First-principles data

Y₄Cu₃Al [Pmm2, orthorhombic] by r²SCAN → field gradient Vzz (Al) 2.44 ×10²¹ V/m², field gradient's asymmetry (Al) 0.04, quadrupole coupling size (Al) 8.64 MHz, highest NQR line (Al) 2.59 MHz
pyrite-type nickel diselenide [Pa3̄, cubic] by revTPSS → spin moment of Ni 0.00 μB
vanadium digermanide (VGe₂) [Fddd, orthorhombic] by GGA-PBEsol → density of states within about 0.2 eV of the Fermi level 0.738 states/eV per atom
CaIn4BiSb [Cm] by LDA → volume 25.9 Å³/atom
Co₃Cu₃Al₂ [Amm2, orthorhombic], ε_biax = -0.75% in the (001) plane by GGA-PBEsol → longest distance from Al to its first shell of neighbours 2.575 Å, strain normal to the (001) plane 0.723 %
Al3BN2P2 [P-4m2] by LDA (remark: doubtful: the gap is so narrow that the bands may be inverted) → hole mass (harmonic mean over directions) 0.413 m_e
PtTeS [P3̄m1, trigonal], randomly mixed alloy by r²SCAN+rVV10 → formation energy -0.38 eV/atom
CaNiGa [P4/nmm, tetragonal] by r²SCAN → width of hyperbolic range 0.00 eV, mean interband ε2 from 800 to 2500 nm 23